[r²SCAN] SrAu2Sn2 in P21/m, 119Sn Mössbauer spectrum: site-averaged isomer shift δIS (CaSnO3 or SnO2 reference) = 2.04 mm/s
[r2SCAN + spin-orbit coupling] orthorhombic YZrFe6B4 in Pmmm: orbital moment of Y for a-axis magnetisation = -0.004 μ_B
[r²SCAN] monoclinic AuInS in P21/c: valence-band hole effective mass at an angle of 11° to the reciprocal axis a* = 0.21 m_0, hole effective mass along [010] = 0.50 m_0, hole effective mass at 11° from the c axis = 2.4 m_0
[r2SCAN with HSE06 band edges] monoclinic GaAl3N4 in Pm, N vacancy defect (VN), 1a position (0.88, 0, 0.34), optimal growth conditions for forming this defect (remark: further charges may be stable): formation energy at the VBM for charge state -3 = 19.68 eV
[HSE] Na3BiPu2Se6 in C2/m: calculated direct gap Eg^dir = 2.67 eV
[GGA-PBEsol] tetragonal Ta5Pd in P4/mmm: ρλ figure of merit for basal-plane transport = 7.056 10⁻¹⁶ Ω m², c-axis resistivity–mean free path product = 14.25 10⁻¹⁶ Ω m², Voigt-Reuss-Hill Poisson ratio ν_VRH = 0.371, vL (polycrystal) = 4.246 km s⁻¹, shear sound speed (polycrystalline) = 1.920 km s⁻¹, Debye temperature from elastic constants = 249.9 K
[r²SCAN] monoclinic Sr3Pt4Zn7 in C2/m: shear modulus = 24.4 GPa, modulus of elasticity = 65.6 GPa, transverse contraction ratio = 0.35, density = 9.10 g/cm^3, bulk modulus = 70.0 GPa, Ranganathan–Ostoja-Starzewski anisotropy index = 0.57
[HSE] orthorhombic Ca2Co4B4ON in Cmmm, +2.4% uniaxial deformation along [100]: calculated E_gap = 0.00 eV
[r2SCAN+rVV10] BaZn3Sb3 in P63/m: density of states at the Fermi level with spin-orbit coupling = 0.36 per eV per atom
[r²SCAN] trigonal PdAuBi2(10-11) surface in P-3m1, a half-occupied layer of Pd termination above Bi: E_surf = 0.68 J/m²
[HSE] orthorhombic Ba2CaF6 in Immm, H at an interstitial site (H_i): (+/-) charge transition level above the VBM = 5.86 eV, (+/-) charge transition level below the CBM = 2.80 eV
[r²SCAN] ScFeC2 in P4/nmm, (111) surface, ending in C over ScC: local magnetic moment of the topmost Fe atoms = 2.38 μ_B
[r2SCAN+U+rVV10] monoclinic RbSrMnBr5 in C2/c: 4p-projected electron count per Rb site in the occupied bands = 6.0, centroid of the occupied Rb 4p PDOS (E_VBM = 0) = -9.20 eV, 3d-projected electron count per Mn site in the occupied bands = 5.2, centroid of the occupied Mn 3d PDOS (E_VBM = 0) = -2.79 eV, 4p-projected electron count per Br site in the occupied bands = 5.7, centroid of the occupied Br 4p PDOS (E_VBM = 0) = -1.26 eV
[r²SCAN] rhombohedral La3Rh2 in R-3: calculated E_gap = 0.00 eV
[TPSS] La2CrRu3P4 in P-4m2: density of electronic states g(E) within roughly 0.2 eV on either side of the Fermi level = 0.589 states/eV per atom, degree of spin polarisation around EF = -2.63 %, maximum spin magnetic moment on a single atom = 2.685 μ_B
[r²SCAN] monoclinic NdTaO4 in C2/c: enthalpy of formation = -3.50 eV per atom
[r²SCAN] Ru2GaSn in P4/mmm: principal EFG component Vzz at the Ru site = -0.75 ×10²¹ V/m², EFG asymmetry parameter η at the Ru site = 0.57, Ru quadrupolar coupling constant CQ (absolute value) = 8.33 MHz, highest ν_NQR(Ru) = 2.37 MHz, principal EFG component Vzz at the Ga site = -0.83 ×10²¹ V/m², EFG asymmetry parameter η at the Ga site = 0.00
[r²SCAN] orthorhombic Mo3Rh5 in Amm2: unit-cell edge length a = 4.371 Å, cell length b = 5.453 Å, c lattice constant = 9.559 Å, density = 11.69 g/cm^3, nearest-neighbor distance averaged over all atoms = 2.691 Å, average distance between Mo and its 12 nearest neighbours = 2.723 Å
[r²SCAN] chalcopyrite Ga2AsP in I-42d: fixed-lattice dE_CBM/dT at room temperature = -0.18 meV/K, CBM ZPR (fixed lattice) = -24 meV, CB edge energy shift ΔEc at room temperature excluding lattice expansion = -63 meV
[r2SCAN+U] Ag3Ni3PtO8 in C2/m (remark: metallic, and in good metals electrons carry most of the heat): B/G ratio = 4.11, longitudinal elastic wave velocity (vl) = 4.67 km s⁻¹, transverse sound velocity = 2.00 km s⁻¹, average acoustic velocity = 2.26 km s⁻¹, Debye temperature (ΘD) = 289 K, κph,min = 0.89 W/m·K
[r²SCAN] SrAu3Ga4 in P4/mmm: bulk elastic modulus = 79 GPa
[r2SCAN+rVV10] Co3Ni13 in Im-3m, (110) surface: E_surf = 2.88 J/m²
[r2SCAN + spin-orbit coupling] monoclinic Ag3VS4 in C2/c: SOC-corrected r2SCAN band gap = 0.62 eV
[PET-OMat-S (machine-learned potential)] tetragonal Cs2YbCl4 in I4/mmm: cell volume per atom = 35.1 Å^3/atom